We ran r²SCAN+U on monoclinic CuRuTeO₆ in C2/c and found that its Curie Weiss temperature is 32 K.
When orthorhombic Cs₂Mn₃Te₄ in Ibam is calculated with DFT-r2SCAN, the Curie Weiss temperature is -1040 K.